K7AgBiTa7O24 in #160 / r2SCANh / volume of the unit cell (hexagonal axes, Z = 3) 1531 Å³
marcasite-type RuSb2 in Pnnm / r2SCAN0 / volume of the unit cell 125.3 Å³ / number of formula units Z 2
MgNi3C in Pm-3m / PBEsol / volume of the unit cell 53.65 Å³ / number of atoms in the cell 5
V2SnPt2Se10 in #8 / r2SCAN+D3(BJ) / volume of the unit cell (Z = 2) 656.8 Å³
MgZn2O3 in #36 / rigid-ion Morse (force field) / volume of the unit cell 282.6 Å³ / number of formula units Z 4 / volume per atom 11.77 Å³
V3Al in #194 / MACE-MPA-0 (machine-learned potential) / volume of the unit cell (8 atoms) 112.3 Å³
Ti3AuGa2C2 in #194 / r²SCAN / volume of the unit cell (Z = 2) 218.2 Å³
BeZn4SeTe4 in #44 / PBEsol / volume of the unit cell (Z = 2) 511.0 Å³
LiPtGa in P63/mmc / MS0 / volume of the unit cell (6 atoms) 84.67 Å³
Pd3Cu2 in #166 / TM / volume of the unit cell (hexagonal axes) 202.2 Å³ / number of formula units Z 3
EuCrTeO6 in #163 / r²SCAN / volume of the unit cell (18 atoms) 230.4 Å³
MnNi14Sb in P4/mmm / r²SCAN / volume of the unit cell (16 atoms) 179.7 Å³
Ru3Ga in #139 / LDA / volume of the unit cell (Z = 2) 105.4 Å³ / volume per atom 13.18 Å³
Ca2PdAu in #225 / r2SCAN+SOC / volume of the unit cell (Z = 4) 358.6 Å³
Ag2CdSiSe4 in #121 / HSE06 / volume of the unit cell 415.0 Å³ / number of atoms in the cell 16 / volume per atom 25.94 Å³
Sr2TaSnO6 in C2/m / PBE / volume of the unit cell (Z = 2) 287.4 Å³
NaC2O2 in #12 / AM05 (remark: doubtful) / volume of the unit cell 265.8 Å³ / number of atoms in the cell 20
Sr2Ag5Al3 in #72 / r²SCAN / volume of the unit cell (40 atoms) 879.2 Å³
rutile magnesium difluoride in #136 / PBE / volume of the unit cell (Z = 2) 68.09 Å³ / volume per atom 11.35 Å³
TiSi2O6 in #15 / r2SCANh / volume of the unit cell 501.5 Å³ / number of atoms in the cell 36
Tl3(SeO3)(OH) in R3m / r²SCAN / volume of the unit cell (hexagonal axes, Z = 3) 541.6 Å³
BiInF4 in #15 / HSE03+SOC / volume of the unit cell 515.5 Å³ / number of formula units Z 4
Ge2ZrSiO6 in #38 / r²SCAN / volume of the unit cell (20 atoms) 254.8 Å³ / volume per atom 12.74 Å³
t-hafnium(IV) oxide / PBE / volume of the unit cell 68.14 Å³ / number of atoms in the cell 6